{"formula": "YCoB5O10", "sg": "P21/c", "xc": "r2SCAN+U shifted to the HSE06 gap", "long-wavelength index of refraction": 1.75, "electronic dielectric constant": 3.06, "n(589 nm)": 1.76, "optical anisotropy Δn in the long-wavelength limit": 0.038, "birefringence value (Δn) at λ = 589 nm": 0.039, "Abbe number": 70}
{"formula": "BrCl3PdTl2", "sg": "No. 38", "xc": "r2SCAN+rVV10 shifted to the HSE06 gap", "long-wavelength index of refraction": 2.04, "electronic dielectric constant": 4.16, "n(589 nm)": 2.12, "optical anisotropy Δn in the long-wavelength limit": 0.155, "birefringence value (Δn) at λ = 589 nm": 0.190, "threshold energy for direct absorption of 1 per micrometer [eV]": 3.51}
{"formula": "GeMnSe4Tl2", "sg": "No. 121", "xc": "r2SCAN+rVV10 shifted to the HSE06 gap", "long-wavelength index of refraction": 2.98, "electronic dielectric constant": 8.86, "n(589 nm)": 3.51, "optical anisotropy Δn in the long-wavelength limit": 0.174, "birefringence value (Δn) at λ = 589 nm": 0.238, "threshold energy for direct absorption of 1 per micrometer [eV]": 1.69}
{"formula": "C22H36N6NiO2S4", "sg": "No. 2", "xc": "r2SCAN+rVV10 shifted to the HSE06 gap", "long-wavelength index of refraction": 1.90, "electronic dielectric constant": 3.60, "n(589 nm)": 2.34, "optical anisotropy Δn in the long-wavelength limit": 0.576, "birefringence value (Δn) at λ = 589 nm": 1.543, "threshold energy for direct absorption of 1 per micrometer [eV]": 2.27}
{"formula": "MgO8P2SnSr", "sg": "No. 2", "xc": "r2SCAN shifted to the HSE06 gap", "long-wavelength index of refraction": 1.72, "electronic dielectric constant": 2.95, "n(589 nm)": 1.75, "optical anisotropy Δn in the long-wavelength limit": 0.038, "birefringence value (Δn) at λ = 589 nm": 0.047, "Abbe number": 32}
{"formula": "CuGa5S8", "sg": "C2", "xc": "r2SCAN shifted to the HSE06 gap", "long-wavelength index of refraction": 2.41, "electronic dielectric constant": 5.83, "n(589 nm)": 2.56, "optical anisotropy Δn in the long-wavelength limit": 0.014, "birefringence value (Δn) at λ = 589 nm": 0.037, "threshold energy for direct absorption of 1 per micrometer [eV]": 2.78}
{"formula": "CsI6In2Pu", "sg": "No. 1", "xc": "r2SCAN+rVV10 shifted to the HSE06 gap", "long-wavelength index of refraction": 2.09, "electronic dielectric constant": 4.38, "n(589 nm)": 2.29, "optical anisotropy Δn in the long-wavelength limit": 0.097, "birefringence value (Δn) at λ = 589 nm": 0.167, "threshold energy for direct absorption of 1 per micrometer [eV]": 2.08}
{"formula": "CoF7Li4", "sg": "No. 44", "xc": "r2SCAN+U shifted to the HSE06 gap", "long-wavelength index of refraction": 1.41, "electronic dielectric constant": 1.99, "n(589 nm)": 1.43, "Abbe number": 36, "threshold energy for direct absorption of 1 per micrometer [eV]": 4.41, "calculated absorption onset relative to the band gap [eV]": 0.26}
{"formula": "C13H21Cl2FN2Pd", "sg": "No. 2", "xc": "r2SCAN+rVV10 shifted to the HSE06 gap", "long-wavelength index of refraction": 1.73, "electronic dielectric constant": 2.99, "n(589 nm)": 1.76, "optical anisotropy Δn in the long-wavelength limit": 0.203, "birefringence value (Δn) at λ = 589 nm": 0.226, "Abbe number": 30}
{"formula": "AlCa3N3", "sg": "No. 176", "xc": "r2SCAN shifted to the HSE06 gap", "long-wavelength index of refraction": 2.31, "electronic dielectric constant": 5.33, "n(589 nm)": 2.59, "optical anisotropy Δn in the long-wavelength limit": 0.166, "birefringence value (Δn) at λ = 589 nm": 0.341, "threshold energy for direct absorption of 1 per micrometer [eV]": 2.19}
{"formula": "C20H26N4", "sg": "No. 2", "xc": "r2SCAN+rVV10 shifted to the HSE06 gap", "long-wavelength index of refraction": 1.72, "electronic dielectric constant": 2.96, "n(589 nm)": 1.75, "optical anisotropy Δn in the long-wavelength limit": 0.192, "birefringence value (Δn) at λ = 589 nm": 0.214, "Abbe number": 31}
{"formula": "AgBr4IPb2", "sg": "No. 12", "xc": "r2SCAN+rVV10 shifted to the HSE06 gap", "long-wavelength index of refraction": 2.44, "electronic dielectric constant": 5.95, "n(589 nm)": 2.61, "optical anisotropy Δn in the long-wavelength limit": 0.191, "birefringence value (Δn) at λ = 589 nm": 0.235, "Abbe number": 11}